| formula | symmetry | method | remark | result |
|---|---|---|---|---|
| LaScN2 | P4/mmm | DFT-r2SCAN | - | unit cell volume 61.71 Å³; number of formula units Z 1 |
| CrPt5 | P4/mmm | TM | - | unit cell volume 86.70 Å³; number of atoms in the cell 6; volume per atom 14.45 Å³ |
| orthorhombic Y3IrC | Pnma, no. 62 | DFT-r2SCAN | - | unit cell volume (Z = 4) 429.2 Å³ |
| trigonal KCaAu2As2 | P-3m1, no. 164 | DFT-r2SCAN | - | unit cell volume 150.6 Å³; number of atoms in the cell 6; volume per atom 25.10 Å³ |
| triclinic Li5Fe5Ti2O12 | P1, no. 1 | DFT-r2SCAN | - | unit cell volume (Z = 1) 217.0 Å³; volume per atom 9.040 Å³ |
| trigonal SrPt2O6 | P-31m, no. 162 | DFT-r2SCAN | - | unit cell volume 127.2 Å³; number of formula units Z 1 |
| tetragonal Ba2SrOs3Ir3B6 | I-4m2, no. 119 | DFT-r2SCAN | - | unit cell volume (30 atoms) 531.3 Å³; volume per atom 17.71 Å³ |
| In4S5 | I4/m | r²SCAN+rVV10 | - | unit cell volume (18 atoms) 396.2 Å³ |
| tetragonal BaMg2Pb2 | P4/nmm, no. 129 | DFT-r2SCAN | - | unit cell volume 305.6 Å³; number of formula units Z 2 |
| trigonal Ga6Al2P7As | P3m1, no. 156 | DFT-r2SCAN | - | unit cell volume 329.7 Å³; number of formula units Z 1 |
| tetragonal Ti5MnRh4 | P4/mmm, no. 123 | MACE-MPA-0 (machine-learned potential) | - | unit cell volume 145.7 Å³; number of atoms in the cell 10 |
| orthorhombic PbSnSe2 | Pmm2, no. 25 | PET-OMAD-S (machine-learned potential) | - | unit cell volume (Z = 1) 110.1 Å³ |
| Na2YInI6 | R3 | PET-OMat-S (machine-learned potential) | - | unit cell volume (hexagonal axes) 1283 Å³; number of atoms in the cell 30; volume per atom 42.76 Å³ |
| MnMo2O4 | R-3m | r²SCAN+U | - | unit cell volume (hexagonal axes) 526.7 Å³; number of atoms in the cell 42 |
| tetragonal Ag2ZnGeSe4 | I-4, no. 82 | DFT-r2SCAN | - | unit cell volume 397.1 Å³; number of atoms in the cell 16; volume per atom 24.82 Å³ |
| monoclinic Pb2CuNpO6 | C2/m, no. 12 | DFT-r2SCAN | - | unit cell volume (20 atoms) 284.8 Å³; volume per atom 14.24 Å³ |
| NbRuC | P4/nmm | GAM | - | unit cell volume (6 atoms) 72.95 Å³; volume per atom 12.16 Å³ |
| stannite Ag2ZnSnS4 | - | SevenNet-0 (machine-learned potential) | - | unit cell volume 378.7 Å³; number of atoms in the cell 16 |
| orthorhombic NiRh2Sb2Te4 | Pmn21, no. 31 | DFT-r2SCAN | - | unit cell volume 416.9 Å³; number of atoms in the cell 18; volume per atom 23.16 Å³ |
| Si-I | - | DFT-r2SCAN | - | unit cell volume 161.0 Å³; number of atoms in the cell 8; volume per atom 20.12 Å³ |
| rhombohedral Mg3Rh3Sn | R-3m, no. 166 | DFT-r2SCAN | - | unit cell volume (hexagonal axes, Z = 3) 357.6 Å³ |
| cubic V2CrFe | Fm-3m, no. 225 | DFT-r2SCAN | - | unit cell volume 203.4 Å³; number of formula units Z 4; volume per atom 12.71 Å³ |
| wurtzite AlN | - | DFT-PBEsol | - | unit cell volume 41.84 Å³; number of atoms in the cell 4 |
| monoclinic C16H8Br2As2O2 | P21/c, no. 14 | r²SCAN+rVV10 | doubtful: the cells may differ in a second way, such as a distortion that only some of them made, so their differences needn't come from the stated change | unit cell volume (60 atoms) 701.9 Å³ |
| trigonal Bi2Se | P-3m1, no. 164 | PET-MAD-S 1.6 (machine-learned potential) | - | unit cell volume (12 atoms) 381.0 Å³ |
| tetragonal Mo2C | I41/amd, no. 141 | DFT-r2SCAN | - | unit cell volume (12 atoms) 147.6 Å³ |
| Na2Sr(CO3)2 | P1 | DFT-r2SCAN | - | unit cell volume (11 atoms) 131.9 Å³; volume per atom 11.99 Å³ |
| rhombohedral ordered Sn0.125Ge0.625Si0.25 | R3m, no. 160 | DFT-HSE06 | - | unit cell volume (hexagonal axes, 24 atoms) 566.2 Å³; volume per atom 23.59 Å³ |
| AgI-IV | - | PBE+D3(BJ) | - | unit cell volume (Z = 2) 120.3 Å³ |
| Pt2NiAgCo8 | P2/m | PET-OMat-S (machine-learned potential) | - | unit cell volume (12 atoms) 148.2 Å³ |
| tetragonal SnGeO4 | I-4m2, no. 119 | MACE-MPA-0 (machine-learned potential) | - | unit cell volume 151.4 Å³; number of formula units Z 2; volume per atom 12.62 Å³ |
| wolframite-type FeVO4 | P2/c | DFT-PBE | - | unit cell volume 121.4 Å³; number of atoms in the cell 12 |